## NaInS2 (R-3m)
r²SCAN results
ρ_calc: 4.00 g/cc
energy above the lowest-energy combination of other phases: -72 meV per atom
cohesive energy (E_coh): 3.45 eV/atom